DFT results

Ca1 Mn1 Te2 (space group No. 164) by DFT-HSE06 => calculated minimum direct band gap 1.97 eV, calculated band-gap energy (incl. SOC) 1.81 eV
Cd3 Cl2 S2 (space group No. 199) by DFT-HSE06 => calculated minimum direct band gap 3.42 eV, calculated band-gap energy (incl. SOC) 3.37 eV
C14H18Cl2N6O6 (space group No. 2) by DFT-HSE06 => calculated minimum direct band gap 4.41 eV, calculated band-gap energy (incl. SOC) 4.38 eV
perovskite NdTiO3 by DFT-HSE06 (remark: 4f levels left out) => calculated minimum direct band gap 1.91 eV
ordered InAs0.5P0.5 (space group No. 115) by DFT-HSE06 => calculated minimum direct band gap 0.82 eV
Bi34 Br37 Ir3 (space group No. 1) by r²SCAN+rVV10 => calculated minimum direct band gap 0.71 eV, calculated band-gap energy (incl. SOC) 0.79 eV
Ag2PbO2 (silver plumbite) (space group No. 15) by DFT-HSE06 => calculated minimum direct band gap 2.65 eV, calculated band-gap energy (incl. SOC) 2.18 eV, calculated SOC-corrected minimum direct gap 2.57 eV
rock-salt KBr (space group Fm-3m), on the r2SCAN+rVV10 structure by HISS => calculated minimum direct band gap 6.22 eV [lab value: band gap 7.4 eV]
Br2 Ca2 Cl5 Cs3 (space group No. 139) by DFT-HSE06 => calculated minimum direct band gap 6.23 eV
Mg2 S6 Sb1 Tl3 (space group No. 12) by DFT-HSE06 => calculated minimum direct band gap 0.62 eV, calculated band-gap energy (incl. SOC) 0.52 eV, calculated SOC-corrected minimum direct gap 0.58 eV
C10H14Cd2Cl4CuN4O8 (space group No. 2) by DFT-HSE06 => calculated minimum direct band gap 3.90 eV
C9H14ClN3O3 (space group P21) by DFT-HSE06 => calculated minimum direct band gap 4.55 eV, calculated band-gap energy (incl. SOC) 4.54 eV
NdBi2O4I (space group P4/mmm) by DFT-r2SCAN (remark: 4f levels left out) => calculated minimum direct band gap 2.06 eV
Ca1 Cd2 Sb2 (space group No. 164) by DFT-HSE06 => calculated minimum direct band gap 0.87 eV, calculated band-gap energy (incl. SOC) 0.56 eV, calculated SOC-corrected minimum direct gap 0.64 eV
Cl1 La3 O3 (space group No. 148) by DFT-HSE06 => calculated minimum direct band gap 1.17 eV
Cl2 I4 K2 Pt1 (space group No. 12) by r²SCAN+rVV10 => calculated minimum direct band gap 0.89 eV, calculated band-gap energy (incl. SOC) 0.69 eV